DFT results

monoclinic BaSr5S6 (C2/m, no. 12), at 600 K; r²SCAN+rVV10; cutoff frequency for 50% of the phonon heat transport in 100 nm grains 64 cm⁻¹; cutoff frequency for 90% of the phonon heat transport in 100 nm grains 138 cm⁻¹
tetragonal K2NaLaF6 (I4/m, no. 87), +1.5% biaxial strain in the (001) plane; HSE06; V/N 18.6 Å³ per atom
In3S (R-3m), on the lattice of In3Se; OFR2; mean density of states in a window of roughly ±0.2 eV centred on E_F 0.364 states/eV per atom; Fermi-surface average of v_F 8.062 10⁵ m/s
trigonal Co2Zr2TaN5 (P-3m1, no. 164); r2SCAN; ρ 7.90 g/cm3; energy relative to competing phases 160 meV per atom; energy of cohesion 6.30 eV atom⁻¹
trigonal W3MoSi2C6 (P3m1, no. 156); r2SCAN; lowest ω_opt(Γ) (< 0 if imaginary) 30.16 cm⁻¹
tetragonal SiO2 (silica) (I-42d, no. 122); r2SCAN; effective mass of electrons in the (001) plane 0.56 mₑ; m_e* along c 0.55 mₑ; vs experiment: SiO2 (amorphous): electron mass 0.5 m_e (film, tunnelling effective mass, thermally grown thin oxide, Fowler-Nordheim tunnelling)
monoclinic SrGeIrO5 (C2/c, no. 15); r2SCAN; electric field gradient V_zz at Sr 10.4 ×10²¹ V/m²; quadrupole asymmetry parameter for strontium 0.06; absolute value of the nuclear quadrupole coupling constant of strontium 77.0 MHz; highest ν_NQR(Sr) 12.8 MHz; electric field gradient V_zz at Ge 2.22 ×10²¹ V/m²; quadrupole asymmetry parameter for germanium 0.26
cubic In7Ga (Fm-3m, no. 225); r2SCAN; volume-normalized absorption cross section of a small nanosphere in water (400–700 nm) 3.5 μm²/μm³; volume-normalized absorption cross section of a small nanosphere in water (700–1350 nm) 1.2 μm²/μm³